{"formula": "MgSnO3", "sg": "R3c", "case": "O vacancy", "xc": "r2SCAN with HSE06 band edges", "remark": "further charges may be stable", "unpaired electrons (charge +2)": 0.00, "unpaired electrons (charge +1)": 1, "unpaired electrons (charge 0)": 0.00}
{"formula": "AgHg2AlS4", "sg": "I-42m", "case": "(100) surface, 11.5 Å film", "xc": "HISS", "surface ionization energy [eV]": 7.45}
{"formula": "KBe2BO3F2", "sg": "R32", "xc": "PET-OMAD-S (machine-learned potential)", "mean lattice thermal conductivity at 300 K [W/(m K)]": 2.708, "lattice thermal conductivity across the c axis at 300 K [W/(m K)]": 3.730, "lattice thermal conductivity along the c axis at 300 K [W/(m K)]": 0.664, "mean lattice thermal conductivity at 300 K with a single isotope of each element [W/(m K)]": 2.727, "experimental value": "thermal conductivity = 2.5 W/(m K) (single crystal)"}
{"formula": "Zn2Sn2Sb3As", "sg": "C2", "case": "electrons", "xc": "r2SCAN + SOC", "remark": "The undoped crystal's own electrons and holes change the coefficient by 10 μV/K or more up to 10¹⁸ per cm³ at 300 K, up to 10¹⁹ at 600 K and up to 10¹⁹ at 900 K, and the second set's often at heavier doping and lower temperature too. Those values hang on the gap, and on giving electrons and holes the same relaxation time. r2SCAN usually makes a gap too narrow. HSE06 gives these bands a gap of 0.35 eV", "highest power factor over relaxation time (300 K) [×10¹⁰ W/(m K² s)]": 5.4, "highest power factor over relaxation time (600 K) [×10¹⁰ W/(m K² s)]": 22, "highest power factor over relaxation time (900 K) [×10¹⁰ W/(m K² s)]": 46}
{"formula": "GeSeS", "sg": "P2_1/c", "case": "fluorine at the sulfur position (FS)", "xc": "r2SCAN+rVV10 with HSE06 band edges", "unpaired electrons (charge +1)": 0.00, "unpaired electrons (charge 0)": 1, "unpaired electrons (charge -1)": 0.00}
{"formula": "V3OI7", "sg": "P3m1", "xc": "r2SCAN+U+rVV10", "electron density of states mass [m_e]": 5.2, "effective density of conduction states at 300 K [per cm³]": 3e+20, "distance to the next conduction band of its spin [eV]": 0.00, "distance to the conduction bottom of the other spin [eV]": 1.73, "hole mass [m_e]": 0.74, "hole density of states mass [m_e]": 1.8}
{"formula": "zinc-blende Si0.5Ge0.5", "case": "vacancy–antimony defect pair (VGe–SbSi), an ordered alloy", "xc": "HSE06 hybrid DFT", "remark": "Sb_Si–v_Ge(0) can rearrange into a lower defect; Sb_Si–v_Ge can rearrange into a lower defect", "net spin moment (charge 0) [μB]": 1}
{"formula": "TiSnS4", "sg": "I-4", "xc": "GGA-PBEsol", "remark": "doubtful", "static permittivity": 12.4}
{"formula": "BiF4", "sg": "I4/mmm", "xc": "r2SCAN+rVV10", "electron density of states mass [m_e]": 7.7, "effective density of conduction states at 300 K [per cm³]": 5.4e+20, "distance to the next conduction band [eV]": 4.19, "hole mass [m_e]": 1.8, "hole density of states mass [m_e]": 4.4, "effective density of valence states at 300 K [per cm³]": 2.3e+20}
{"formula": "SrLaGa3O7", "sg": "Cmm2", "case": "holes", "xc": "r2SCAN + SOC", "Seebeck coefficient at 900 K (doping 1e+18 per cm³) [μV/K]": 798, "Seebeck coefficient at 900 K (doping 1e+19 per cm³) [μV/K]": 600, "Seebeck coefficient at 900 K (doping 1e+20 per cm³) [μV/K]": 402, "Seebeck coefficient at 900 K (doping 1e+21 per cm³) [μV/K]": 209}
{"formula": "BaYAg2", "sg": "P4/mmm", "xc": "r2SCAN meta-GGA", "nearest neighbours (Ag–Ag) [Å]": 3.04, "nearest neighbours (Y–Ag) [Å]": 3.09, "nearest neighbours (Ba–Ag) [Å]": 3.59}
{"formula": "CoSb2F8", "sg": "C2/m", "xc": "r2SCAN+U+rVV10", "electron mass (along b) [m_e]": 1.8, "electron mass (at 4° from c) [m_e]": 1.8, "electron mass (at 4° from the normal to the bc plane) [m_e]": 7.8}